Formula; Symmetry; Theory; Formation energy [eV/atom]
Y3Ir2PtSn3; P-62m; DFT-r2SCAN; -0.98
LaIrC2; Cc, no. 9; DFT-r2SCAN; -0.42
Cs2Se; P42/mnm; DFT-PBE; -1.00
Li5CSe2; Immm; DFT-r2SCAN; -1.06
VSi; Cmcm, no. 63; DFT-r2SCAN; -0.42
Cs2TlBiSb2; R3m; r2SCAN+rVV10; -0.41
Ba4Gd2Co2O11; Cm, no. 8; DFT-r2SCAN; -2.63
ThRuGe2; P21/m, no. 11; DFT-r2SCAN; -0.69